Computed values

DFT (r2SCAN) predicts that F6 Ni1 Pb1 (R-3, no. 148) has a cell volume (hexagonal axes) of 318.1 Å³ and a number of formula units Z of 3.
revPBE predicts that L12 FePt3 (Pm-3m) (remark: not the ground state) has a conventional cell volume of 60.46 Å³, a number of formula units Z of 1 and a volume per atom of 15.11 Å³.
DFT (r2SCAN) predicts that Y2Te4O11 (C2/c) has a cell volume V (Z = 4) of 989.4 Å³ and a volume per atom of 14.55 Å³.
DFT (r2SCAN) gives NiGeS (Pca21) a cell volume of 177.6 Å³ and a number of formula units Z of 4.